Calculations on Nb4Rh5As5 [I-4] with DFT (r2SCAN) yield an E above hull of 17 meV/atom, an E_coh per atom of 5.45 eV/atom and a ρ_calc of 8.10 g/cc.

With r2SCAN+rVV10 with HSE06 band edges, we obtain for Fe at the Ba position in ordered BaSe0.8S0.2 [Immm] (4i site, fractional coordinates 0, 0, 0.4, growth regime where this defect forms most readily) an E_form at the VBM (q = +4) of 0.52 eV, an E_form at the VBM (q = +3) of 0.87 eV, an E_form at the VBM (q = +2) of 0.91 eV, an E_form at the VBM (q = +1) of 0.94 eV, an E_form at the VBM (q = 0) of 1.84 eV and an E_form at the VBM (q = -1) of 4.36 eV.